DFT results

[r²SCAN] BeAs2O6 in No. 5: unit cell volume (18 atoms) = 218.0 Å³, volume per atom = 12.11 Å³
[N12] Mg2ZnHgSi4As8 in No. 6: unit cell volume (16 atoms) = 365.1 Å³
[r²SCAN] CrCo5 intermetallic in No. 123: unit cell volume = 65.25 Å³, number of atoms in the cell = 6
[r2SCAN+rVV10] La8Ge3SbTe4 in No. 166: unit cell volume (hexagonal axes) = 1584 Å³, number of formula units Z = 3
[GGA-PBEsol] Sr2CuAl in R3m: unit cell volume (hexagonal axes) = 393.9 Å³, number of formula units Z = 3
[r²SCAN] MoAl intermetallic in No. 227: unit cell volume = 238.2 Å³, number of formula units Z = 8
[r²SCAN] ScWGe2 in P21/m: unit cell volume (Z = 2) = 135.0 Å³, volume per atom = 16.87 Å³
[r²SCAN] RaZn(CO3)F2 in P63/m: unit cell volume (16 atoms) = 211.0 Å³, volume per atom = 13.19 Å³